r2SCAN+rVV10 predicts that orthorhombic CsPOS₂ [Immm] has a main component Vzz of the EFG tensor at Cs of 0.95 ×10²¹ V/m², an asymmetry parameter η of the Cs EFG tensor of 0.91, a modulus of the cesium nuclear quadrupole coupling e²Qq/h of 0.079 MHz, a Cs NQR frequency ν_NQR (highest line) of 0.015 MHz, a main component Vzz of the EFG tensor at P of -6.70 ×10²¹ V/m² and an asymmetry parameter η of the P EFG tensor of 0.80. r2SCAN+U+rVV10 predicts that monoclinic MnSnF₄ [C2] has a main component Vzz of the EFG tensor at Sn of -20.2 ×10²¹ V/m² and an asymmetry parameter η of the Sn EFG tensor of 0.42.